First-principles data

Crystal & Space group & System & Method & Remark & Result & expt. \\
\hline
barium platinum gold oxide Ba6PtAu2O & P2_1/c, #14 & - & DFT (r2SCAN) & - & ΔE_hull 55 meV atom⁻¹; cohesive energy Ec 3.80 eV atom⁻¹; DOS at the Fermi level 0.57 per eV per atom; bare Sommerfeld coefficient 13.5 mJ/(mol K²); volumetric mass density 6.74 g/cc; spin-orbit-corrected formation energy per atom -1.029 eV atom⁻¹ & - \\
MoSeS & Pnma & - & harmonic phonons in HSE06+D3 (as a correction to r2SCAN+rVV10's) & relaxed again to a volume 9% smaller than its try's & first phononic band gap edge ratio ω_top/ω_bottom from HSE06 (1 when there is no gap) 1.09; zero-point vibrational energy calculated with HSE06 49.6 meV atom⁻¹; vibrational contribution to the entropy at T = 298 K at the HSE06 level 69.6 J/(mol K); harmonic vibrational specific heat Cv at T = 298 K calculated with HSE06 64.2 J/(mol K) & - \\
T1-Mo5Si3 & - & - & DFT (r2SCAN) & - & vibrational contribution to the entropy at 50 K 8.0 J/(mol K); vibrational contribution to the entropy at 100 K 46.4 J/(mol K); vibrational contribution to the entropy at 200 K 131.2 J/(mol K); vibrational contribution to the entropy at 298 K 196.8 J/(mol K); vibrational contribution to the entropy at 600 K 327.2 J/(mol K); vibrational contribution to the entropy at 1000 K 426.4 J/(mol K) & standard entropy = 208 J/(mol K) (298 K) \\
amorphous SiBCaON (36.6 at.% Si, 2.5 at.% B, 2.1 at.% Ca, 18.8 at.% O and 40 at.% N) & - & - & r2SCAN+rVV10 & a learned potential made the glass & vibrational entropy S_vib at 300 K 1.35 k_B per atom; zero-point energy (ZPE) 110 meV atom⁻¹ & - \\
Y-Pd-Au compound YPd3Au2 & Cmmm, #65 & - & DFT (r2SCAN) & - & ΔE_hull 0.0 meV atom⁻¹; cohesive energy Ec 4.53 eV atom⁻¹; DOS at the Fermi level 0.29 per eV per atom; bare Sommerfeld coefficient 4.08 mJ/(mol K²); volumetric mass density 12.81 g/cc; spin-orbit-corrected formation energy per atom -0.649 eV atom⁻¹ & - \\
magnesium manganese boride MgMnB4 & Cmmm, #65 & - & DFT (r2SCAN) & - & ΔE_hull 7 meV atom⁻¹; cohesive energy Ec 5.24 eV atom⁻¹; DOS at the Fermi level 0.09 per eV per atom; bare Sommerfeld coefficient 1.26 mJ/(mol K²); volumetric mass density 3.90 g/cc & - \\
ZrTiC2 & P4/mmm & - & PBEsol+DMFT & - & Sommerfeld coefficient 1.460 mJ/(mol K²) & - \\
rhodium gallium phosphide Rh5GaP & P4/mmm, #123 & - & PBEsol+DMFT & - & Sommerfeld coefficient 13.265 mJ/(mol K²) & - \\
copper zinc tin selenide CuZn2SnSe4 & I-42m, #121 & - & r2SCAN+rVV10 & - & ΔE_hull 106 meV atom⁻¹; cohesive energy Ec 3.22 eV atom⁻¹; DOS at the Fermi level 0.37 per eV per atom; bare Sommerfeld coefficient 7.04 mJ/(mol K²); volumetric mass density 5.41 g/cc; spin-orbit-corrected formation energy per atom -0.496 eV atom⁻¹ & - \\
Rh-In compound RhIn2 & Fm-3m, #225 & (111) face, 7.2 Å thick film & PBEsol+DMFT & - & Sommerfeld coefficient 7.929 mJ/(mol K²) & - \\
Y2RuGeSi & C2/m & - & DFT (r2SCAN) & - & ΔE_hull 25 meV atom⁻¹; cohesive energy Ec 5.56 eV atom⁻¹; DOS at the Fermi level 0.47 per eV per atom; bare Sommerfeld coefficient 5.55 mJ/(mol K²); volumetric mass density 6.26 g/cc & - \\
Cr-Co-Ir compound Cr2CoIr8 & C2/m, #12 & - & DFT (r2SCAN) & - & ΔE_hull 75 meV atom⁻¹; cohesive energy Ec 6.36 eV atom⁻¹; DOS at the Fermi level 0.72 per eV per atom; bare Sommerfeld coefficient 18.6 mJ/(mol K²); volumetric mass density 18.73 g/cc; spin-orbit-corrected formation energy per atom -0.117 eV atom⁻¹ & - \\
yttrium palladium germanide YPd3Ge2 & P6_3/mmc, #194 & - & DFT (r2SCAN) & - & ΔE_hull 60 meV atom⁻¹; cohesive energy Ec 4.78 eV atom⁻¹; DOS at the Fermi level 0.42 per eV per atom; bare Sommerfeld coefficient 5.94 mJ/(mol K²); volumetric mass density 8.78 g/cc & - \\
amorphous SiC1.632 (mass density 2.567 g cm⁻³) & - & - & r2SCAN+rVV10 & a learned potential made the glass & vibrational entropy S_vib at 300 K 1.21 k_B per atom; zero-point energy (ZPE) 112 meV atom⁻¹ & - \\
zirconium niobium germanide ZrNbGe & I4/mmm, #139 & - & DFT (r2SCAN) & - & ΔE_hull 0.0 meV atom⁻¹; cohesive energy Ec 6.11 eV atom⁻¹; DOS at the Fermi level 0.45 per eV per atom; bare Sommerfeld coefficient 3.15 mJ/(mol K²); volumetric mass density 7.63 g/cc & - \\
Be3N2 & R-3c & - & r2SCAN, harmonic, at constant volume & - & isochoric heat capacity at 298 K from r2SCAN harmonic lattice dynamics 68.5 J/(mol K) & Be3N2 (α, Ia-3): heat capacity = 64.358 J/(mol K) (single crystal, 298.15 K, low-temperature calorimetry) \\